{"formula": "Ta2Au9Ni", "sg": "P4/mmm, No. 123", "xc": "PBEsol", "volume of the unit cell (Z = 1) [Å³]": 199.9}